Formula	Space group	Functional	Result
ErBe13	Fm-3c	r2SCAN	states at the Fermi level per eV per atom of its element (Er 5d) 0.55
intermetallic Sc<sub>2</sub>Ni<sub>3</sub>Ru	P6<sub>3</sub>/mmc, no. 194	r2SCAN	states at the Fermi level per eV per atom of its element (Sc 3d) 0.62; states at the Fermi level per eV per atom of its element (Ni 3d) 1.06; states at the Fermi level per eV per atom of its element (Ru 4d) 1.24
Y6Ir2Te3Se	C2/m	r2SCAN+rVV10	states at the Fermi level per eV per atom of its element (Y 4d) 0.45; states at the Fermi level per eV per atom of its element (Ir 5d) 0.070; states at the Fermi level per eV per atom of its element (Te 5s) 0.006; states at the Fermi level per eV per atom of its element (Te 5p) 0.086; states at the Fermi level per eV per atom of its element (Se 4p) 0.034
scandium hafnium titanium phosphide (ScHf<sub>2</sub>TiP<sub>4</sub>)	P2/m, no. 10	r2SCAN	states at the Fermi level per eV per atom of its element (Sc 3d) 0.31; states at the Fermi level per eV per atom of its element (Hf 5d) 0.43; states at the Fermi level per eV per atom of its element (Ti 3d) 1.16; states at the Fermi level per eV per atom of its element (P 3p) 0.093
cesium manganese uranium sulfide (CsMnUS<sub>3</sub>)	Cmcm, no. 63	r2SCAN+rVV10	states at the Fermi level per eV per atom of its element (Mn 3d) 0.23; states at the Fermi level per eV per atom of its element (U 6d) 0.30; states at the Fermi level per eV per atom of its element (U 5f) 0.57; states at the Fermi level per eV per atom of its element (S 3p) 0.032
Zr2NiRh	Amm2	r2SCAN	states at the Fermi level per eV per atom of its element (Zr 4d) 0.95; states at the Fermi level per eV per atom of its element (Ni 3d) 0.31; states at the Fermi level per eV per atom of its element (Rh 4d) 0.22
intermetallic BaMg<sub>4</sub>Au<sub>4</sub>	P4<sub>2</sub>/nmc, no. 137	r2SCAN	states at the Fermi level per eV per atom of its element (Ba 5d) 0.63; states at the Fermi level per eV per atom of its element (Au 5d) 0.037
intermetallic Pd<sub>2</sub>InSn<sub>2</sub>	Pmmn, no. 59	r2SCAN	states at the Fermi level per eV per atom of its element (Pd 4d) 0.18; states at the Fermi level per eV per atom of its element (In 5s) 0.13; states at the Fermi level per eV per atom of its element (In 5p) 0.20; states at the Fermi level per eV per atom of its element (Sn 5s) 0.11; states at the Fermi level per eV per atom of its element (Sn 5p) 0.27
iron boride (FeB<sub>4</sub>)	Immm, no. 71	r2SCAN	states at the Fermi level per eV per atom of its element (Fe 3d) 0.34; states at the Fermi level per eV per atom of its element (B 2p) 0.098
intermetallic Sc<sub>4</sub>Pd<sub>2</sub>Ga	R-3m, no. 166	r2SCAN	states at the Fermi level per eV per atom of its element (Sc 3d) 1.07; states at the Fermi level per eV per atom of its element (Pd 4d) 0.19; states at the Fermi level per eV per atom of its element (Ga 4s) 0.051; states at the Fermi level per eV per atom of its element (Ga 4p) 0.26
Pd5Au2Zn	I4/mmm	r2SCAN	states at the Fermi level per eV per atom of its element (Pd 4d) 0.79; states at the Fermi level per eV per atom of its element (Au 5d) 0.12; states at the Fermi level per eV per atom of its element (Zn 3d) 0.004
iron gallium boride (Fe<sub>10</sub>GaB<sub>3</sub>)	Fm-3m, no. 225	r2SCAN	states at the Fermi level per eV per atom of its element (Fe 3d) 0.42; states at the Fermi level per eV per atom of its element (Ga 4s) 0.084; states at the Fermi level per eV per atom of its element (Ga 4p) 0.28; states at the Fermi level per eV per atom of its element (B 2p) 0.22
barium bismuth magnesium selenide (Ba<sub>2</sub>BiMgSe<sub>5</sub>)	Cmc2<sub>1</sub>, no. 36	r2SCAN+rVV10	states at the Fermi level per eV per atom of its element (Ba 5d) 0.093; states at the Fermi level per eV per atom of its element (Bi 6s) 0.35; states at the Fermi level per eV per atom of its element (Bi 6p) 0.069; states at the Fermi level per eV per atom of its element (Se 4p) 0.91
intermetallic NbVW<sub>6</sub>	P4/mmm, no. 123	r2SCAN	states at the Fermi level per eV per atom of its element (Nb 4d) 0.26; states at the Fermi level per eV per atom of its element (V 3d) 0.42; states at the Fermi level per eV per atom of its element (W 5d) 0.29
CaAg2Zn	Pnma	r2SCAN	states at the Fermi level per eV per atom of its element (Ca 3d) 0.52; states at the Fermi level per eV per atom of its element (Ag 4d) 0.035; states at the Fermi level per eV per atom of its element (Zn 3d) 0.006
intermetallic BaMgAgGa<sub>2</sub>	Imm2, no. 44	r2SCAN	states at the Fermi level per eV per atom of its element (Ba 5d) 0.78; states at the Fermi level per eV per atom of its element (Ag 4d) 0.044; states at the Fermi level per eV per atom of its element (Ga 4s) 0.043; states at the Fermi level per eV per atom of its element (Ga 4p) 0.51
chromium manganese boride (CrMn<sub>2</sub>B<sub>4</sub>)	Immm, no. 71	r2SCAN	states at the Fermi level per eV per atom of its element (Cr 3d) 1.08; states at the Fermi level per eV per atom of its element (Mn 3d) 0.57; states at the Fermi level per eV per atom of its element (B 2p) 0.083
rubidium silver bromide (RbAg<sub>2</sub>Br<sub>4</sub>)	P4<sub>2</sub>/mmc, no. 131	r2SCAN+rVV10	states at the Fermi level per eV per atom of its element (Ag 4d) 0.73; states at the Fermi level per eV per atom of its element (Br 4p) 0.85
intermetallic TaNiPt<sub>4</sub>	Cmmm, no. 65	r2SCAN	states at the Fermi level per eV per atom of its element (Ta 5d) 0.44; states at the Fermi level per eV per atom of its element (Ni 3d) 1.13; states at the Fermi level per eV per atom of its element (Pt 5d) 0.49
intermetallic La<sub>2</sub>MgIn<sub>9</sub>	P4/mmm, no. 123	r2SCAN	states at the Fermi level per eV per atom of its element (La 5d) 0.57; states at the Fermi level per eV per atom of its element (La 4f) 0.15; states at the Fermi level per eV per atom of its element (In 5s) 0.11; states at the Fermi level per eV per atom of its element (In 5p) 0.34
ordered Ba<sub>0.5</sub>Sr<sub>1.5</sub>In	Pmc2<sub>1</sub>, no. 26	r2SCAN	states at the Fermi level per eV per atom of its element (Ba 5d) 0.38; states at the Fermi level per eV per atom of its element (Sr 4d) 0.33; states at the Fermi level per eV per atom of its element (In 5s) 0.010; states at the Fermi level per eV per atom of its element (In 5p) 0.91
strontium copper gallium silicide (SrCu<sub>2</sub>GaSi)	Imm2, no. 44	r2SCAN	states at the Fermi level per eV per atom of its element (Sr 4d) 0.50; states at the Fermi level per eV per atom of its element (Cu 3d) 0.089; states at the Fermi level per eV per atom of its element (Ga 4s) 0.055; states at the Fermi level per eV per atom of its element (Ga 4p) 0.28; states at the Fermi level per eV per atom of its element (Si 3p) 0.35
lanthanum cobalt indium germanide (La<sub>2</sub>Co<sub>4</sub>InGe<sub>3</sub>)	P-4m2, no. 115	r2SCAN	states at the Fermi level per eV per atom of its element (Ge 4p) 0.30
GaTi<sub>2</sub>N MAX phase	-	r2SCAN	states at the Fermi level per eV per atom of its element (Ti 3d) 0.70; states at the Fermi level per eV per atom of its element (Ga 4s) 0.007; states at the Fermi level per eV per atom of its element (Ga 4p) 0.14; states at the Fermi level per eV per atom of its element (N 2p) 0.033